Computed values

## tetragonal Ga2Ag2Mg in I4/mmm, #139
r²SCAN results
n(Ag 4d) per atom summed over filled states: 9.8
occupied Ag 4d band center relative to the Fermi level: -5.42 eV
n(Ga 4s) per atom summed over filled states: 1.2
occupied Ga 4s band center relative to the Fermi level: -6.41 eV
n(Ga 4p) per atom summed over filled states: 2.4
occupied Ga 4p band center relative to the Fermi level: -3.79 eV

## tetragonal RhMn2Cr in P4/mmm, #123
r²SCAN results
heat of formation: -0.3 eV/atom

## tetragonal Nb5LaBa2O15 in P4/mbm, #127
r²SCAN results
heat of formation: -3.2 eV/atom

## monoclinic Sn3Ni2Sr3 in C2/m, #12
r²SCAN results
reflectance at a wavelength of 450 nm: 40 %
reflectance at a wavelength of 550 nm: 48 %
reflectance at a wavelength of 633 nm: 56 %
reflectance at a wavelength of 650 nm: 56 %

## rhombohedral Y4La in R-3m, #166
PET-OMat-S (machine-learned potential) results
lowest q = 0 optical phonon frequency ν_opt (minus sign if imaginary): 36.44 cm⁻¹

## post-perovskite MgGeO3, germanium-site molybdenum, 1 out of 6
HSE results
remark: doubtful: differences from other cells or methods may come from unequal k-meshes, smearings or other settings
largest atomic spin magnetic moment: 1.222 Bohr magnetons

## La2MgS4 in Pnma
r²SCAN+rVV10 results
ΔE_hull: 102 meV/atom
cohesive energy (E_coh): 5.42 eV/atom
mass density: 3.64 g/cm³

## cubic In2O3, carbon–tin complex (C_O–Sn_In)
PBE0 results
remark: C_O–Sn_In(+5) may not be converged
transition level (+5/+2) above Ev: 2.56 eV